Simulation summary

According to r2SCAN+rVV10, monoclinic RbBiSnS3 in P2_1/m has a calculated minimum direct band gap with spin-orbit coupling of 1.38 eV.
At the r2SCAN level, tetragonal CuInSiS4 in I-4 shows a band gap pressure coefficient of 111 meV/GPa, a calculated V(dE_g/dV) of -5.20 eV, a calculated direct band gap deformation potential ∂Eg,dir/∂ln V of -3.54 eV and a bulk modulus under hydrostatic loading of 46.9 GPa.
At the PBEsol+SOC level, tetragonal PtNi4 in I4/m ((001)-plane biaxial strain: +2.4%, cell clamped out of plane) shows a net spin moment of 0.6 μB/atom.
According to r2SCAN, B in place of Ge or Si at the interface of NiSi0.5Ge0.5(10-1) on Si0.5Ge0.5(111) (1.88×10¹⁴ per cm²) (remark: the Fermi level reaches a band edge; an idealized interface; this method failed its lab check) has an electron Schottky barrier height shift, doped minus undoped of 0.31 eV.
At the r2SCAN level, YbZnCl5 in P-1 shows a formation energy from the elements of -1.9 eV/atom.
At the r2SCAN+rVV10 level, LaSe2I2 in P-1 shows a formation energy from the elements of -1.3 eV/atom.
At the r2SCAN level, CrAu5 in C2/m shows a DOS at EF with SOC of 0.30 per eV per atom.
According to r2SCAN+U, monoclinic ZnCoGe2O6 in P2_1/c has an electron effective mass of 0.34 mₑ.
According to HSE06, tetragonal Au3InSb2 in I4/mmm (sheared by +1.8% between the [100] and [001] axes) has a calculated VBM–CBM gap of 0.0 eV.
At the r2SCAN level, cubic ZrFe4Rh in F-43m shows an interband ε2 at 3 eV of 15 and an interband ε2 at 5 eV of 10.
According to r2SCAN, La2RuRhP2O2 in P-4m2 has a CIELAB lightness of 69, a CIE a* of -3, a CIELAB yellow-blue coordinate b* of 5 and a C* value in CIELAB color space of 6.
According to r2SCAN+U, monoclinic Na2Mn2Fe(PO4)3 in C2 has a formation energy from the elements of -2.4 eV/atom.
According to r2SCAN, rhombohedral Sc5SbTe4 in R-3m has a shear modulus μ of 39 GPa and a Young's modulus (Y) of 98 GPa.
According to r2SCAN, the (201) cubic Dy2O3 surface (outermost layer O, subsurface Dy, DyO2, 2 O and O) has an out-of-plane displacement of outer oxygen atoms (positive away from the slab centre) of -0.08 Å.
According to r2SCAN+rVV10, cubic V3Ge(100)/trigonal GeO2(10-11) has a shortest interfacial contact distance of 1.93 Å.
According to r2SCAN+U, triclinic Ta3V(PO4)6 in P1 has a fully spin-polarised energy range at the top of the valence band of 1.97 eV and a conduction band edge splitting ΔEc between spin channels of 0.53 eV.
At the r2SCAN+rVV10 level, monoclinic Pb2HgO2I2 in C2/m shows an rms displacement of O along the a axis at 298 K of 0.105 Å, a √⟨u_b²⟩ of O at 298 K of 0.117 Å, an rms displacement of I along the a axis at 298 K of 0.129 Å and a √⟨u_b²⟩ of I at 298 K of 0.120 Å.
According to r2SCAN+rVV10, Sb16Te3 in R-3m has a cell volume per atom of 31 Å^3/atom.
At the vdW-DF3-opt1 level, tetragonal TiSi4C5 in I-4 shows a formation energy from the elements of -0.2 eV/atom.
At the r2SCAN level, tetragonal BaMg8Zn4 in I4/mmm shows a density of 3.55 g/cm³, a formation energy with respect to competing phases of 27 meV/atom, a crystal binding energy relative to isolated atoms of 1.77 eV/atom and a Fermi-level density of states of 0.37 per eV per atom.
According to r2SCAN, orthorhombic Sr2Fe4CP3 in Amm2 has a bare plasma frequency ωpl of 1.57 eV, an RMS Fermi velocity of 2.25 ×10⁵ m/s, a ρ0 × λ of 47.3 ×10⁻¹⁶ Ω m², a lowest plasma frequency ωp of 0.98 eV, a maximum plasma frequency of 2.12 eV and a resistivity scaling figure of merit ρλ for the best axis of 27.0 ×10⁻¹⁶ Ω m².
According to r2SCAN+rVV10, rhombohedral Tl3Bi3NpS8 in R-3m has an avg. Bader vol. (Tl) of 30.6 Å³, an avg. Bader vol. (Bi) of 22.1 Å³, an avg. Bader vol. (Np) of 19.2 Å³ and an avg. Bader vol. (S) of 29.5 Å³.
According to r2SCAN, orthorhombic Cs2LiAsO4 in Cmc2_1 has an electron polaron coupling constant α of 3.44, an electron polaron binding energy of 117 meV, an electron polaron effective mass of 0.94 mₑ, a Fröhlich polaron coupling constant for holes of 15.5 and an effective LO phonon energy ħω_LO of 32 meV.
According to r2SCAN+rVV10, rhombohedral HfSe2 in R-3m (at T = 300 K) has a cubic force at classical thermal amplitudes (% of harmonic) of 18, a percent of heat-carrying phonon scattering due to four-phonon processes of 7 and a percentage contribution of tunneling to thermal conductivity of 1.
At the PBEsol level, rhombohedral TiTa5C3 in R3 shows a lowest Γ-point phonon frequency excluding acoustic modes (imaginary reported as negative) of 126.5 cm^-1, an ab-plane electron-phonon resistivity at 300 K of 36.93 micro-ohm cm, a c-axis ρe-ph at 300 K of 38.30 micro-ohm cm, an e-ph coupling constant of 0.427 and a mean free path of electrons at 300 K of 6.023 nm.
At the r2SCAN+rVV10 with HSE06 band edges level, the orthorhombic W2C(010)/rhombohedral CaCN2(01-12) interface (remark: this method failed a lab check: a barrier's change between two metals on one substrate) shows an electron injection barrier of 2.12 eV and a hole injection barrier of 2.74 eV.
According to HSE06 + spin-orbit coupling, tetragonal CuGa2AsSe2 in I-4m2 has a Seebeck coefficient at zero doping and 600 K with 1/τ(E) ∝ DOS(E) of -693 uV/K and a Seebeck coefficient at zero doping and 900 K with 1/τ(E) ∝ DOS(E) of -455 uV/K.
According to r2SCAN, the (10-11) trigonal Cu2SnP2 surface in P-3m1 (5.9 Å thick film) has a density of electronic states g(E) within roughly 0.2 eV on either side of the Fermi level of 0.515 states/eV per atom.
At the r2SCAN+DMFT at 600 K with a fixed double counting level, tetragonal CaY6Co7C7 in P4_2/mmc (double counting: fixed, bands: r2scan, kelvin: 600) shows a DMFT magnetic-ion character of the band-edge states (lesser of the two edge values, 0 if there is no gap or a broad band defines it) of 0.00 %.
According to r2SCAN+D3(BJ), WRu4Al3 in I4/mmm (-1.5% uniaxial strain along [100]) has a density of electronic states g(E) within roughly 0.2 eV on either side of the Fermi level of 0.286 states/eV per atom and a stress along the uniaxial loading direction (positive for tension) of -5.583 GPa.
At the HSE06 + spin-orbit coupling level, holes in In2Se3 in Cc shows a thermoelectric power at 900 K and a carrier density of 1e+18 cm⁻³ of 677 uV/K, a thermoelectric power at 900 K and a carrier density of 1e+19 cm⁻³ of 480 uV/K, a thermoelectric power at 900 K and a carrier density of 1e+20 cm⁻³ of 288 uV/K and a thermoelectric power at 900 K and a carrier density of 1e+21 cm⁻³ of 123 uV/K.
At the r2SCAN+rVV10 level, monoclinic C13H20O5 in P2_1 shows a C 2p PDOS per atom integrated over occupied states of 2.7, a carbon 2p band centre (filled states only, valence band top at zero) of -4.83 eV, a H 1s PDOS per atom integrated over occupied states of 0.7, a hydrogen 1s band centre (filled states only, valence band top at zero) of -4.76 eV, an O 2p PDOS per atom integrated over occupied states of 4.5 and an oxygen 2p band centre (filled states only, valence band top at zero) of -3.54 eV.